LDA gives indium selenide bromide (P3m1) a cell volume of 78.59 Å³ and a number of formula units Z of 1.

GGA-PBE predicts that β-diplatinum silicide has a conventional cell volume (9 atoms) of 133.8 Å³.

GGA-PBEsol predicts that YScO3 (P63/mmc) has a cell volume of 132.8 Å³ and a number of atoms in the cell of 10.

SevenNet-l3i5+D3(BJ) (machine-learned potential) gives Hg2SeTe (P-4m2) a cell volume (4 atoms) of 129.8 Å³ and a volume per atom of 32.44 Å³.

MACE-MPA-0 (machine-learned potential) gives K5Li3O4 (P-43m) a unit cell volume of 221.5 Å³ and a number of formula units Z of 1.

r2SCAN+D3(BJ) gives Al3B3N5Sb (Cm) a unit cell volume (24 atoms) of 350.1 Å³.

optPBE-vdW gives RuPt2Li (P4/mmm) a cell volume V of 58.44 Å³ and a number of atoms in the cell of 4.

BEEF-vdW predicts that Mo3CrAl2C2 (P3m1) has a unit cell volume (Z = 1) of 102.7 Å³ and a volume per atom of 12.83 Å³.

PET-OMAD-S+D3(BJ) (machine-learned potential) predicts that RbHg2ScTe4 (I222) has a cell volume of 532.8 Å³ and a number of atoms in the cell of 16.

GGA-PBEsol gives In4Al3NAs6 (R3m) a unit cell volume (hexagonal axes, 42 atoms) of 1006 Å³ and a volume per atom of 23.95 Å³.

PET-MAD-S 1.6 (machine-learned potential) predicts that FrCs2K3Br6 (C2/m) has a cell volume (24 atoms) of 1027 Å³.

r²SCAN predicts that SrCuAs2O7 (P21/c) has a cell volume V (Z = 4) of 596.2 Å³.

AM05 gives uranium tetraboride (P4/mbm) a unit cell volume of 189.4 Å³, a number of atoms in the cell of 20 and a volume per atom of 9.470 Å³.

r2SCAN+rVV10 gives AsF (P21) a volume of the unit cell of 1314 Å³ and a number of formula units Z of 36.

rVV10 gives sodium lutetium sulfide (R-3m) a volume of the conventional unit cell (hexagonal axes) of 262.3 Å³ and a number of formula units Z of 3.

r²SCAN predicts that Ba2SrNb2O8 (C2/m) has a cell volume (Z = 4) of 868.4 Å³.